NbIr2Al5 (space group I4/mmm), on the lattice of NbNi2Al5
functional: HSE06 hybrid DFT
density of states within about 0.2 eV of the Fermi energy: 0.048 states/eV per atom
G_VRH: 139.6 GPa
modulus of elasticity (Hill average): 348.1 GPa
elastic constant C11: 414.1 GPa
elastic constant C12: 149.4 GPa
elastic constant C13: 150.3 GPa

cubic AcCrO3 (space group Pm-3m, #221)
functional: r²SCAN+U
total magnetic moment per atom: 0.00 μB per atom

monoclinic yttrium oxyfluoride (space group P21/c, #14), conduction electrons
functional: HSE06+SOC
highest power factor normalised by the relaxation time at 300 K: 3.0 ×10¹⁰ W/(m K² s)
highest power factor normalised by the relaxation time at 600 K: 8.5 ×10¹⁰ W/(m K² s)
highest power factor normalised by the relaxation time at 900 K: 16 ×10¹⁰ W/(m K² s)

tetragonal SnGe4C (space group I-4m2, #119), pressure: 3 GPa
functional: SOGGA
average volume per atom: 19.5 Å³ per atom

orthorhombic Ca5Ga9 (space group Cmcm, #63)
functional: r2SCAN meta-GGA
average volume per atom: 21.6 Å³ per atom

C54 titanium disilicide (space group Fddd, #70)
functional: r2SCAN meta-GGA
average linear thermal expansion coefficient at 300 K: 9.6 ppm/°C
average linear CTE (300–1000 K): 10.7 ppm/°C
fully quasi-harmonic thermal expansion coefficient at 300 K: 10.0 ppm/°C
electronic contribution to the CTE: 0.1 ppm/°C
Grüneisen parameter γ at 300 K: 1.61
rate of pressure rise with temperature at constant volume at 300 K: 4.1 MPa/K
experimental value: linear thermal expansion coefficient = 10.5 10⁻⁶/K (mean coefficient)

tetragonal Y2VO4(PO4) (space group I-4m2, #119)
functional: r2SCAN meta-GGA
nearest-neighbour P–O distance: 1.55 Å
nearest-neighbour V–O distance: 1.70 Å
nearest-neighbour Y–O distance: 2.26 Å

Al3BP3As (space group Pmm2), +1% biaxial strain in the (001) plane
functional: HSE06 hybrid DFT
theoretical bandgap energy: 1.49 eV

trigonal Sc9Mg3O2 (space group P-3m1, #164), (10-11) facet, top layer Sc6O2, then Sc3Mg3
functional: r2SCAN meta-GGA
workfunction: 3.14 eV

orthorhombic Ho2HfS5 (space group Pnma, #62), 300 K
functional: r2SCAN meta-GGA
phonon thermal conductivity (κ_ph): 3.1 W m⁻¹ K⁻¹
isotopically pure lattice thermal conductivity: 3.1 W m⁻¹ K⁻¹
lattice thermal conductivity at a grain size of 100 nm: 2.0 W m⁻¹ K⁻¹
lattice contribution to the thermal diffusivity: 1.6 mm²/s
volumetric heat capacity at constant volume: 1.90 MJ/(m³ K)
heat-capacity-weighted anharmonic linewidth-to-frequency ratio in percent: 1.9

tetragonal Pt5NiSnSi2 (space group I-4m2, #119)
functional: r2SCAN meta-GGA
ΔH_f: -0.61 eV atom⁻¹

monoclinic Rb3Sc2PaS6 (space group C2/m, #12)
functional: r²SCAN+rVV10
S 3p orbital occupancy per atom: 4.9
barycentre of the filled part of the S 3p band referenced to the Fermi energy: -4.30 eV

orthorhombic ordered Ba0.5Ca0.5RuO3 (space group Pmn21, #31), pressure: 5 GPa
functional: PBEsol+DMFT
largest persistent d-electron local moment in the paramagnet: 1.120 Bohr magnetons
largest unscreened (instantaneous) d-shell local moment: 1.819 Bohr magnetons
mass enhancement factor: 2.319

triclinic C14H13AgF6N5P (space group P-1, #2)
functional: HSE06 hybrid DFT
theoretical bandgap energy: 3.12 eV

Sm(0001)/KCl(100) Schottky contact
functional: r²SCAN+rVV10 with HSE06 band edges
remark: this method failed a lab check: a barrier's change between two metals on one substrate; 4f levels left out
n-SBH: 1.01 eV
p-SBH: 5.59 eV

Cu3Au(100)/NaHF2(01-12) Schottky contact
functional: r²SCAN+rVV10 with HSE06 band edges
remark: this method failed a lab check: a barrier's change between two metals on one substrate
n-SBH: 3.01 eV
p-SBH: 6.40 eV